Formula	Symmetry	Theory	Result
SrCo$_4$Sb$_{12}$	Im$\bar{3}$	r²SCAN	intraband plasma frequency 2.29 eV; rms electron group velocity at E$_F$ 3.68 ×10⁵ m/s; electrical resistivity times electron MFP 36.6 ×10⁻¹⁶ Ω m²; spin polarization of the current 100 %
Ac$_2$O$_2$Te	I4/mmm	r²SCAN	minimum actinium–oxygen bond distance d$_{min}$ 2.48 Å; minimum actinium–tellurium bond distance d$_{min}$ 3.70 Å
hexahydroborite (Ca[B(OH)$_4$]$_2$·2H$_2$O)	-	r2SCAN+rVV10	single-crystal elastic constant C11 66.8 GPa; single-crystal elastic constant C12 20.5 GPa; single-crystal elastic constant C13 16.6 GPa; single-crystal elastic constant C22 76.1 GPa; single-crystal elastic constant C23 33.3 GPa; single-crystal elastic constant C33 76.5 GPa
ordered Mg$_{0.2}$Cd$_{0.4}$Zn$_{0.4}$O	Imm2	r²SCAN	average volume per atom 13.4 A^3/atom